| formula | symmetry | theory | result |
|---|---|---|---|
| MgHfO3 | R3c | PBEsol | volume of the unit cell (hexagonal axes) 337.4 Å³; number of atoms in the cell 30; volume per atom 11.25 Å³ |
| Dy2MgTiO6 | P2_1/c | r2SCAN0 | volume of the conventional unit cell 221.0 Å³; number of atoms in the cell 20; volume per atom 11.05 Å³ |